Calculated properties

Crystal & Space group & Theory & Result \\
\hline
C$_{14}$H$_{10}$N$_2$O$_6$V & P-1, no. 2 & r²SCAN+rVV10 & electrons per atom (filled shells, N 2p) 3.4; band centre from the valence band top (filled shells, N 2p) -5.17 eV; electrons per atom (filled shells, H 1s) 0.6; band centre from the valence band top (filled shells, H 1s) -6.77 eV; electrons per atom (filled shells, V 3d) 3.1; band centre from the valence band top (filled shells, V 3d) -3.11 eV \\
PaNBr & R-3m, no. 166 & r²SCAN+rVV10 & electrons per atom (filled shells, Pa 6d) 1.9; band centre from the valence band top (filled shells, Pa 6d) -4.67 eV; electrons per atom (filled shells, Pa 5f) 1.6; band centre from the valence band top (filled shells, Pa 5f) -2.21 eV; electrons per atom (filled shells, N 2p) 3.7; band centre from the valence band top (filled shells, N 2p) -4.26 eV \\
GaMoZr & Imma, no. 74 & DFT (r2SCAN) & electrons per atom (filled shells, Zr 4d) 2.9; band centre from the Fermi level (filled shells, Zr 4d) -1.76 eV; electrons per atom (filled shells, Mo 4d) 5.3; band centre from the Fermi level (filled shells, Mo 4d) -2.21 eV; electrons per atom (filled shells, Ga 4s) 1.0; band centre from the Fermi level (filled shells, Ga 4s) -7.17 eV \\
TiCu$_2$Cs$_2$S$_4$ & P4$_2$/mcm, no. 132 & r²SCAN+rVV10 & electrons per atom (filled shells, Cs 5p) 6.0; band centre from the valence band top (filled shells, Cs 5p) -8.62 eV; electrons per atom (filled shells, Cu 3d) 9.7; band centre from the valence band top (filled shells, Cu 3d) -1.79 eV; electrons per atom (filled shells, Ti 3d) 2.8; band centre from the valence band top (filled shells, Ti 3d) -2.61 eV \\
Al$_3$Zr$_3$C$_5$ & P6$_3$/mmc, no. 194 & DFT (r2SCAN) & electrons per atom (filled shells, Zr 4d) 2.8; electrons per atom (filled shells, Al 3p) 1.5; electrons per atom (filled shells, C 2p) 3.6; band centre from the Fermi level (filled shells, C 2p) -3.52 eV \\
AcCe$_2$LaN$_4$ & P2/m, no. 10 & DFT (r2SCAN) & electrons per atom (filled shells, Ce 4f) 1.0; band centre from the Fermi level (filled shells, Ce 4f) -1.05 eV; electrons per atom (filled shells, Ac 6d) 1.4; band centre from the Fermi level (filled shells, Ac 6d) -2.40 eV; electrons per atom (filled shells, Ac 5f) 0.3; band centre from the Fermi level (filled shells, Ac 5f) -2.52 eV \\
UBi$_6$S$_{12}$ & R-3, no. 148 & r²SCAN+rVV10 & electrons per atom (filled shells, S 3p) 4.6; band centre from the valence band top (filled shells, S 3p) -1.92 eV \\
ordered Cd$_{0.2}$Zn$_{0.8}$Se & R3m, no. 160 & DFT (r2SCAN) & electrons per atom (filled shells, Cd 4d) 10; band centre from the valence band top (filled shells, Cd 4d) -8.06 eV; electrons per atom (filled shells, Zn 3d) 10; band centre from the valence band top (filled shells, Zn 3d) -6.58 eV; electrons per atom (filled shells, Se 4p) 5.2; band centre from the valence band top (filled shells, Se 4p) -2.55 eV \\
zircon-type LuPO4 & I41/amd & DFT (r2SCAN) & electrons per atom (filled shells, Lu 5d) 1.2; band centre from the valence band top (filled shells, Lu 5d) -3.49 eV; electrons per atom (filled shells, Lu 4f) 14; band centre from the valence band top (filled shells, Lu 4f) -1.52 eV; electrons per atom (filled shells, P 3p) 1.0; band centre from the valence band top (filled shells, P 3p) -5.15 eV \\
Y3Ru2Ge & P4/mmm & DFT (r2SCAN) & electrons per atom (filled shells, Y 4d) 2.1; band centre from the Fermi level (filled shells, Y 4d) -2.03 eV; electrons per atom (filled shells, Ru 4d) 7.5; band centre from the Fermi level (filled shells, Ru 4d) -1.64 eV; electrons per atom (filled shells, Ge 4s) 1.4; band centre from the Fermi level (filled shells, Ge 4s) -8.66 eV \\
Sc5NbN6 & C2/m & DFT (r2SCAN) & electrons per atom (filled shells, Sc 3d) 1.5; band centre from the Fermi level (filled shells, Sc 3d) -4.04 eV; electrons per atom (filled shells, Nb 4d) 3.1; band centre from the Fermi level (filled shells, Nb 4d) -4.59 eV; electrons per atom (filled shells, N 2p) 4.2; band centre from the Fermi level (filled shells, N 2p) -4.38 eV \\
KAlGeSe3 & P21/m & r²SCAN+rVV10 & electrons per atom (filled shells, Se 4p) 4.6; band centre from the valence band top (filled shells, Se 4p) -2.98 eV \\